Simulation summary

DFT-r2SCAN predicts that Rh2NiS4 [Fd-3m, no. 227] has an energy above hull of 0.0 meV/atom, a cohesive energy of 4.50 eV/atom, a states at Fermi level of 0.50 per eV per atom, an unenhanced Sommerfeld coefficient of 8.26 mJ/(mol K²) and a density of 5.75 g/cm³.
DFT-r2SCAN gives Ir2Sr3Ge2 [Pbcm, no. 57] an energy above hull of 0.0 meV/atom, a cohesive energy of 4.55 eV/atom, a states at Fermi level of 0.41 per eV per atom, an unenhanced Sommerfeld coefficient of 6.72 mJ/(mol K²), a density of 7.78 g/cm³ and a formation energy with spin-orbit coupling of -0.619 eV/atom.
DFT-r2SCAN predicts that ZrMg4Sc5 [P4/mmm, no. 123] has an energy above hull of 17 meV/atom, a cohesive energy of 3.29 eV/atom, a states at Fermi level of 0.96 per eV per atom, an unenhanced Sommerfeld coefficient of 22.6 mJ/(mol K²) and a density of 2.93 g/cm³.
DFT-r2SCAN gives BaMn3Ge2 [P63/mmc] an energy above hull of 38 meV/atom, a cohesive energy of 3.62 eV/atom, a states at Fermi level of 0.34 per eV per atom, an unenhanced Sommerfeld coefficient of 4.74 mJ/(mol K²) and a density of 5.77 g/cm³.
DFT-r2SCAN gives Sc5Rh2Pt [I4/mcm] an energy above hull of 59 meV/atom, a cohesive energy of 5.47 eV/atom, a states at Fermi level of 0.89 per eV per atom, an unenhanced Sommerfeld coefficient of 16.72 mJ/(mol K²), a density of 6.69 g/cm³ and a formation energy with spin-orbit coupling of -0.877 eV/atom.
DFT-r2SCAN predicts that AlIn2Pt2PdZr3 [Amm2, no. 38] has an energy above hull of 0.0 meV/atom, a cohesive energy of 5.47 eV/atom, a states at Fermi level of 0.26 per eV per atom, an unenhanced Sommerfeld coefficient of 5.40 mJ/(mol K²), a density of 10.01 g/cm³ and a formation energy with spin-orbit coupling of -0.926 eV/atom.
DFT-r2SCAN predicts that PdRhSrAs2 [I-4m2, no. 119] has an energy above hull of 76 meV/atom, a cohesive energy of 4.22 eV/atom, a states at Fermi level of 0.68 per eV per atom, an unenhanced Sommerfeld coefficient of 8.05 mJ/(mol K²) and a density of 7.52 g/cm³.
DFT-r2SCAN predicts that PbPtLuLi [F-43m, no. 216] has an energy above hull of 52 meV/atom, a cohesive energy of 4.40 eV/atom, a states at Fermi level of 0.005 per eV per atom, an unenhanced Sommerfeld coefficient of 0.044 mJ/(mol K²), a density of 12.83 g/cm³ and a formation energy with spin-orbit coupling of -0.784 eV/atom.
r2SCAN+rVV10 predicts that PtTa2Se4S2 [C2/m, no. 12] has an energy above hull of 14 meV/atom, a cohesive energy of 5.27 eV/atom, a states at Fermi level of 0.15 per eV per atom, an unenhanced Sommerfeld coefficient of 3.15 mJ/(mol K²), a density of 8.03 g/cm³ and a formation energy with spin-orbit coupling of -0.845 eV/atom.
As measured, RuP (Pnma) has a density of 8.194 g/cm³ (x-ray). DFT-r2SCAN predicts that RuP (ruthenium monophosphide) [Pnma, no. 62] has an energy above hull of 0.0 meV/atom, a cohesive energy of 5.47 eV/atom, a states at Fermi level of 0.19 per eV per atom, an unenhanced Sommerfeld coefficient of 0.90 mJ/(mol K²) and a density of 8.13 g/cm³.
DFT-r2SCAN gives IrFe2B [Cmcm, no. 63] an energy above hull of 50 meV/atom, a cohesive energy of 5.85 eV/atom, a states at Fermi level of 0.45 per eV per atom, an unenhanced Sommerfeld coefficient of 4.24 mJ/(mol K²), a density of 12.15 g/cm³ and a formation energy with spin-orbit coupling of -0.181 eV/atom.
DFT-r2SCAN predicts that La2GaGe3 [Pmm2] has an energy above hull of 56 meV/atom, a cohesive energy of 4.48 eV/atom, a states at Fermi level of 0.51 per eV per atom, an unenhanced Sommerfeld coefficient of 7.14 mJ/(mol K²) and a density of 6.57 g/cm³.